DFT results

- Hf3S3Se2Te (space group R3): rVV10 unit cell volume (hexagonal axes, 27 atoms) 685.4 Å³, volume per atom 25.39 Å³